PET-OMat-S (machine-learned potential) predicts that c-Zr3N4 [I-43d] has a volume of the conventional unit cell of 312.4 Å³ and a number of atoms in the cell of 28. DFT-PBEsol predicts that LaAu$_2$ZnSb [P4/nmm, no. 129] has a volume of the conventional unit cell of 220.0 Å³ and a number of formula units Z of 2. r2SCAN+U+rVV10 gives TlNiInCl$_6$ [P312, no. 149] a volume of the conventional unit cell (Z = 1) of 247.9 Å³. DFT-PBEsol gives HgSb2Se2Cl2 [C2/m] a volume of the conventional unit cell of 382.0 Å³ and a number of formula units Z of 2. PET-MAD-S 1.6 (machine-learned potential) gives W3Ta5 [P2/m] a volume of the conventional unit cell (8 atoms) of 137.1 Å³ and a volume per atom of 17.14 Å³. DFT-PBEsol gives Ni$_2$AuIn [P4/mmm, no. 123] a volume of the conventional unit cell (4 atoms) of 56.59 Å³. HSE06+D3(BJ) predicts that Al$_6$Te$_2$Se$_3$S [P3m1, no. 156] has a volume of the conventional unit cell of 299.8 Å³ and a number of atoms in the cell of 12. r2SCAN+rVV10 gives NbAs [P$\bar{6}$m2, no. 187] a volume of the conventional unit cell of 34.90 Å³ and a number of formula units Z of 1. MACE-MPA-0 (machine-learned potential) predicts that Hg1 Pb2 Sn1 Te4 [P4/mmm, no. 123] has a volume of the conventional unit cell of 267.9 Å³ and a number of atoms in the cell of 8. DFT (LDA) predicts that Cu$_2$SnGeO$_4$ [Cm, no. 8] (remark: doubtful: it relaxed to a cell whose proportions differ from the given one's by over 8%) has a volume of the conventional unit cell of 218.9 Å³ and a number of formula units Z of 2. DFT-PBE predicts that CaTi$_2$B$_6$ [P6/mmm, no. 191] has a volume of the conventional unit cell (9 atoms) of 86.58 Å³ and a volume per atom of 9.620 Å³. DFT-PBE gives tetragonal BaTiO$_3$ [P4mm, no. 99] a volume of the conventional unit cell (Z = 1) of 66.65 Å³ and a volume per atom of 13.33 Å³. vdW-DF-C09 predicts that MgPb$_2$Se$_3$ [P$\bar{3}$m1, no. 164] has a volume of the conventional unit cell of 158.0 Å³, a number of atoms in the cell of 6 and a volume per atom of 26.34 Å³. TPSS gives Al2AsN [Cm] a volume of the conventional unit cell of 374.6 Å³ and a number of formula units Z of 6. DFT-r2SCAN predicts that Hf4IrAg [P4/mmm] has a volume of the conventional unit cell (Z = 1) of 117.9 Å³. SevenNet-l3i5 (machine-learned potential) gives Fe$_2$O$_3$ [R$\bar{3}$c, no. 167] a volume of the conventional unit cell (hexagonal axes) of 295.6 Å³ and a number of atoms in the cell of 30.